formula & space group & method & remark & conductivity-to-relaxation-time ratio (undoped, a direction, 600 K) [×10¹⁸ per Ω m s] & conductivity-to-relaxation-time ratio (undoped, a direction, 900 K) [×10¹⁸ per Ω m s] & σ$_c$/τ (undoped, 600 K) [×10¹⁸ per Ω m s] & σ$_c$/τ (undoped, 900 K) [×10¹⁸ per Ω m s] \\
\hline
silver orthosilicate & P4$_2$/n & r2SCAN with spin–orbit coupling & The undoped crystal's own electrons and holes change the coefficient by 10 μV/K or more up to 10¹⁸ per cm³ at 900 K, and the second set's often at heavier doping and lower temperature too. Those values hang on the gap, and on giving electrons and holes the same relaxation time. r2SCAN usually makes a gap too narrow. HSE06 gives these bands a gap of 1.84 eV & 0.00058 & 0.024 & 0.00038 & 0.016 \\